With mBEEF, we obtain for Ti4PbSb (P-6m2) a conventional cell volume of 109.6 Å³, a number of formula units Z of 1 and a volume per atom of 18.27 Å³.

Calculations on BaCS3 (Pnma) with DFT-PBE yield a cell volume of 520.4 Å³, a number of atoms in the cell of 20 and a volume per atom of 26.02 Å³.

With DFT (r2SCAN), we obtain for LaYNiRh (Amm2) a unit-cell volume of 174.7 Å³ and a number of atoms in the cell of 8.

Calculations on Cu3BiS4 (P-43m) with DFT-PBEsol yield a cell volume (Z = 1) of 158.7 Å³.

Calculations on V4GaSiC2 (P-6m2) with DFT (r2SCAN) yield a cell volume (8 atoms) of 91.84 Å³ and a volume per atom of 11.48 Å³.

With PET-MAD-S 1.6 (machine-learned potential), we obtain for delafossite silver aluminate (R-3m) a volume of the conventional unit cell (hexagonal axes, Z = 3) of 132.3 Å³ and a volume per atom of 11.02 Å³.

Calculations on scandium disilicide (ScSi2) (P21/m) with AM05 yield a volume of the conventional unit cell (6 atoms) of 96.60 Å³.

With DFT (r2SCAN), we obtain for Y2MgIr3Ge4 (P-4m2) a cell volume (Z = 1) of 183.2 Å³.

Calculations on BeSiAs2 (R3m) with DFT-PBEsol yield a unit-cell volume (hexagonal axes, Z = 3) of 224.7 Å³ and a volume per atom of 18.72 Å³.

Calculations on CaCu3O4 (Cmmm) with DFT (r2SCAN) yield a unit-cell volume (16 atoms) of 192.0 Å³.

Calculations on bixbyite yttrium oxide with vdW-DF2 yield a unit cell volume (80 atoms) of 1265 Å³.

Calculations on PbBiO2I (I4mm) with hybrid DFT (HSE06) yield a unit-cell volume of 225.9 Å³ and a number of formula units Z of 2.